Calculated properties

RbSc₅Te₈ in C2/m, conduction electrons by HSE06 + SOC => highest power factor over relaxation time (300 K) 12 ×10¹⁰ W/(m K² s), highest power factor over relaxation time (600 K) 24 ×10¹⁰ W/(m K² s), highest power factor over relaxation time (900 K) 34 ×10¹⁰ W/(m K² s)
delafossite CuInO₂, p-type transport by r2SCAN + SOC (remark: The undoped crystal's own electrons and holes change the coefficient by 10 μV/K or more up to 10¹⁹ per cm³ at 600 K and up to 10²⁰ at 900 K, and the second set's often at heavier doping and lower temperature too. Those values, of which some even have their sign reversed, hang on the gap, and on giving electrons and holes the same relaxation time. r2SCAN usually makes a gap too narrow. HSE06 gives these bands a gap of 1.68 eV) => highest power factor over relaxation time (300 K) 46 ×10¹⁰ W/(m K² s), highest power factor over relaxation time (600 K) 72 ×10¹⁰ W/(m K² s), highest power factor over relaxation time (900 K) 82 ×10¹⁰ W/(m K² s)
Ag₃Bi₃SnSe₈ in R3̄m, p-type transport by r2SCAN + SOC (remark: The undoped crystal's own electrons and holes change the coefficient by 10 μV/K or more up to 10¹⁹ per cm³ at 300 K, up to 10²⁰ at 600 K and up to 10²⁰ at 900 K, and the second set's often at heavier doping and lower temperature too. Those values hang on the gap, and on giving electrons and holes the same relaxation time. r2SCAN usually makes a gap too narrow. HSE06 gives these bands a gap of 0.45 eV) => highest power factor over relaxation time (with a coefficient of at least 100 microvolt per K, 300 K) 16 ×10¹⁰ W/(m K² s)
thortveitite-type Cd₂V₂O₇, p-type transport by HSE06 + SOC => highest power factor over relaxation time (300 K) 13 ×10¹⁰ W/(m K² s), highest power factor over relaxation time (600 K) 30 ×10¹⁰ W/(m K² s), highest power factor over relaxation time (900 K) 36 ×10¹⁰ W/(m K² s)
stannite-type Cu₂HgGeS₄, conduction electrons by HSE06 + SOC => highest power factor over relaxation time (with a coefficient of at least 100 microvolt per K, 600 K) 4.2 ×10¹⁰ W/(m K² s), highest power factor over relaxation time (with a coefficient of at least 100 microvolt per K, 900 K) 9.6 ×10¹⁰ W/(m K² s)
CsMgF₃ in Pm3̄m, conduction electrons by HSE06 + SOC => highest power factor over relaxation time (300 K) 2.8 ×10¹⁰ W/(m K² s), highest power factor over relaxation time (600 K) 7.7 ×10¹⁰ W/(m K² s), highest power factor over relaxation time (900 K) 14 ×10¹⁰ W/(m K² s)
BiSbTe₂S in R3m, p-type transport by HSE06 + SOC => highest power factor over relaxation time (600 K) 41 ×10¹⁰ W/(m K² s), highest power factor over relaxation time (900 K) 69 ×10¹⁰ W/(m K² s)
LiInO2 in I41/amd, electrons by HSE06 + SOC => highest power factor over relaxation time (300 K) 2.3 ×10¹⁰ W/(m K² s), highest power factor over relaxation time (600 K) 6.4 ×10¹⁰ W/(m K² s), highest power factor over relaxation time (900 K) 12 ×10¹⁰ W/(m K² s)
ZnBeTe₂ in I4̄2d, p-type transport by r2SCAN + SOC => highest power factor over relaxation time (300 K) 5.7 ×10¹⁰ W/(m K² s), highest power factor over relaxation time (600 K) 16 ×10¹⁰ W/(m K² s), highest power factor over relaxation time (900 K) 32 ×10¹⁰ W/(m K² s)
Ga3AlN4 in Pm, electrons by HSE06 + SOC => highest power factor over relaxation time (300 K) 2.0 ×10¹⁰ W/(m K² s), highest power factor over relaxation time (600 K) 5.5 ×10¹⁰ W/(m K² s), highest power factor over relaxation time (900 K) 9.9 ×10¹⁰ W/(m K² s)
Ag₂In₂TeSe₃ in C2, conduction electrons by r2SCAN + SOC (remark: The undoped crystal's own electrons and holes change the coefficient by 10 μV/K or more up to 10¹⁸ per cm³ at 900 K, and the second set's often at heavier doping and lower temperature too. Those values hang on the gap, and on giving electrons and holes the same relaxation time. r2SCAN usually makes a gap too narrow. HSE06 gives these bands a gap of 0.85 eV) => highest power factor over relaxation time (300 K) 0.93 ×10¹⁰ W/(m K² s), highest power factor over relaxation time (600 K) 2.6 ×10¹⁰ W/(m K² s), highest power factor over relaxation time (900 K) 4.9 ×10¹⁰ W/(m K² s)
Ag2CdSiTe4 in I-42m, holes by HSE06 + SOC => highest power factor over relaxation time (with a coefficient of at least 100 microvolt per K, 300 K) 5.1 ×10¹⁰ W/(m K² s), highest power factor over relaxation time (with a coefficient of at least 100 microvolt per K, 600 K) 23 ×10¹⁰ W/(m K² s)
SrHgO2 in R-3m, holes by r2SCAN + SOC => highest power factor over relaxation time (300 K) 17 ×10¹⁰ W/(m K² s), highest power factor over relaxation time (600 K) 48 ×10¹⁰ W/(m K² s), highest power factor over relaxation time (900 K) 68 ×10¹⁰ W/(m K² s)
Ag₂MgTiSe₄ in I4̄, conduction electrons by r2SCAN + SOC (remark: The undoped crystal's own electrons and holes change the coefficient by 10 μV/K or more up to 10¹⁸ per cm³ at 900 K, and the second set's often at heavier doping and lower temperature too. Those values hang on the gap, and on giving electrons and holes the same relaxation time. r2SCAN usually makes a gap too narrow. HSE06 gives these bands a gap of 2.02 eV) => highest power factor over relaxation time (300 K) 12 ×10¹⁰ W/(m K² s), highest power factor over relaxation time (600 K) 24 ×10¹⁰ W/(m K² s), highest power factor over relaxation time (900 K) 32 ×10¹⁰ W/(m K² s)
MnAlSi in Pnma, conduction electrons by r2SCAN + SOC (remark: The undoped crystal's own electrons and holes change the coefficient by 10 μV/K or more up to 10¹⁸ per cm³ at 600 K and up to 10¹⁹ at 900 K, and the second set's often at heavier doping and lower temperature too. Those values hang on the gap, and on giving electrons and holes the same relaxation time) => highest power factor over relaxation time (300 K) 32 ×10¹⁰ W/(m K² s), highest power factor over relaxation time (600 K) 68 ×10¹⁰ W/(m K² s), highest power factor over relaxation time (900 K) 86 ×10¹⁰ W/(m K² s)
AgZnAsS₃ in Cc, p-type transport by r2SCAN + SOC => highest power factor over relaxation time (300 K) 13 ×10¹⁰ W/(m K² s), highest power factor over relaxation time (600 K) 24 ×10¹⁰ W/(m K² s), highest power factor over relaxation time (900 K) 27 ×10¹⁰ W/(m K² s)
Ag2MgP2S6 in C2/c, holes by r2SCAN + SOC => highest power factor over relaxation time (300 K) 15 ×10¹⁰ W/(m K² s), highest power factor over relaxation time (600 K) 33 ×10¹⁰ W/(m K² s), highest power factor over relaxation time (900 K) 42 ×10¹⁰ W/(m K² s)
C₈H₅N₄NaO₄ in P1̄, conduction electrons by HSE06 + SOC (remark: The electrons are so heavy that they may hop rather than move in bands, which the calculation assumes) => highest power factor over relaxation time (300 K) 4.5 ×10¹⁰ W/(m K² s), highest power factor over relaxation time (600 K) 5.9 ×10¹⁰ W/(m K² s), highest power factor over relaxation time (900 K) 5.5 ×10¹⁰ W/(m K² s)
Ga2S3 in Imm2, electrons by r2SCAN + SOC => highest power factor over relaxation time (with a coefficient of at least 100 microvolt per K, 300 K) 2.2 ×10¹⁰ W/(m K² s), highest power factor over relaxation time (with a coefficient of at least 100 microvolt per K, 600 K) 17 ×10¹⁰ W/(m K² s)
Bi₂Se₂S in Immm, p-type transport by HSE06 + SOC => highest power factor over relaxation time (with a coefficient of at least 100 microvolt per K, 300 K) 21 ×10¹⁰ W/(m K² s)
PtGeSe₃ in C2/m, conduction electrons by r2SCAN + SOC (remark: The undoped crystal's own electrons and holes change the coefficient by 10 μV/K or more up to 10¹⁸ per cm³ at 900 K, and the second set's often at heavier doping and lower temperature too. Those values hang on the gap, and on giving electrons and holes the same relaxation time. r2SCAN usually makes a gap too narrow. HSE06 gives these bands a gap of 1.34 eV) => highest power factor over relaxation time (300 K) 8.1 ×10¹⁰ W/(m K² s), highest power factor over relaxation time (600 K) 20 ×10¹⁰ W/(m K² s), highest power factor over relaxation time (900 K) 32 ×10¹⁰ W/(m K² s)
Bi₂Cu₂O₂TeS in P4mm, conduction electrons by HSE06 + SOC => highest power factor over relaxation time (with a coefficient of at least 100 microvolt per K, 300 K) 4.6 ×10¹⁰ W/(m K² s), highest power factor over relaxation time (with a coefficient of at least 100 microvolt per K, 600 K) 11 ×10¹⁰ W/(m K² s), highest power factor over relaxation time (with a coefficient of at least 100 microvolt per K, 900 K) 31 ×10¹⁰ W/(m K² s)
Sr₂BiScO₆ in P2₁/c, p-type transport by HSE06 + SOC => highest power factor over relaxation time (300 K) 31 ×10¹⁰ W/(m K² s)
PbO2 in C2/m, electrons by r2SCAN + SOC (remark: The undoped crystal's own electrons and holes change the coefficient by 10 μV/K or more up to 10¹⁸ per cm³ at 300 K, up to 10¹⁹ at 600 K and up to 10¹⁹ at 900 K, and the second set's often at heavier doping and lower temperature too. Those values hang on the gap, and on giving electrons and holes the same relaxation time. r2SCAN usually makes a gap too narrow. HSE06 gives these bands a gap of 0.77 eV) => highest power factor over relaxation time (with a coefficient of at least 100 microvolt per K, 600 K) 4.7 ×10¹⁰ W/(m K² s), highest power factor over relaxation time (with a coefficient of at least 100 microvolt per K, 900 K) 7.3 ×10¹⁰ W/(m K² s)